DFT results

1. MgFe2O4 in I41/amd: SCAN total spin moment per formula unit 0.00 μB
2. NiCo4Te10 in Pnnm: r2SCAN meta-GGA total spin moment per formula unit 6.0 μB
3. NaGdSe2 in R-3m: LDA (VWN) (remark: other calculations of this phase find no net moment) total spin moment per formula unit 7.0 μB
4. Co5Ag3 in Cmmm: HSE06 hybrid DFT (remark: another spin order may be lower) total spin moment per formula unit 9.89 μB
5. Ni2Rh in Immm: DFT (PBE) total spin moment per formula unit 2.35 μB
6. manganese titanate-I: HSE06 hybrid DFT total spin moment per formula unit 0.00 μB
7. LuScS2 in P63/mmc: r2SCAN meta-GGA total spin moment per formula unit 0.00 μB
8. Li2WO4 in Fd-3m: r2SCAN meta-GGA total spin moment per formula unit 0.00 μB
9. In2Fe2STe3 in P3m1: HLE17 (remark: another spin order may be lower) total spin moment per formula unit 6.33 μB
10. LaMnP in P63/mmc: DFT (PBE) (remark: another spin order may be lower) total spin moment per formula unit 3.0 μB
11. Pb2CoGe2O7 in P-421m: r2SCAN meta-GGA total spin moment per formula unit 0.00 μB
12. MoIrCo2 in P4/mmm: r2SCAN meta-GGA (remark: another spin order may be lower) total spin moment per formula unit 1.31 μB
13. ReLi2Cl6 in R-3: rVV10 (remark: not the ground state) total spin moment per formula unit 3.00 μB
14. Mn3Zn2Tl in P4/mmm: DFT (PBE) (remark: another spin order may be lower) total spin moment per formula unit 10.30 μB
15. calcium strontium orthosilicate in Pnma: r2SCAN meta-GGA total spin moment per formula unit 0.00 μB
16. ZrTa2Ni9 in I4/mmm: r2SCAN meta-GGA total spin moment per formula unit 0.00 μB
17. La4ZrN4 in C2/m: r2SCAN meta-GGA (remark: the magnetic order is undecided) total spin moment per formula unit 0.86 μB
18. SrGeB2O6 in P1: r2SCAN meta-GGA total spin moment per formula unit 0.00 μB
19. higher manganese silicide Mn15Si26: rVV10 total spin moment per formula unit 0.43 μB
20. Mn2PdPtTe8 in C2/m: WC (remark: another spin order may be lower) total spin moment per formula unit 5.39 μB
21. Ba5Fe5In2(SO4)12 in P-1: r2SCAN+U (remark: the magnetic order is undecided) total spin moment per formula unit 4.00 μB
22. La16YNi7Ir8O48 in P-1: r2SCAN+U (remark: the magnetic order is undecided) total spin moment per formula unit 1.00 μB
23. FeI3 in R-3: r2SCAN+SOC (remark: other calculations of this phase find no net moment) total spin moment per formula unit 4.94 μB
24. KInCl2 in Cmcm: r2SCAN+rVV10 total spin moment per formula unit 0.00 μB